Simulation summary

With r²SCAN, we obtain for monoclinic CuBeGaSe3 (Cm, No. 8) a lattice dilation term of the bandgap temperature coefficient at 300 K of -0.12 meV/K, a thermal-expansion term of the zero-point band-gap renormalisation of -31 meV and a thermal expansion contribution to the band gap renormalization at 300 K (including zero-point expansion) of -48 meV.
With r²SCAN, we obtain for orthorhombic LiGe2N3 (Cmc2_1, No. 36) a dE_g/dT at 300 K of -0.76 meV/K, a zero-point motion correction to the bandgap of -410 meV, a ΔEg at 300 K relative to the static-lattice gap of -524 meV, a temperature-induced bandgap shift from 0 K to 300 K of -114 meV and an average ion-clamped dielectric constant of 4.80.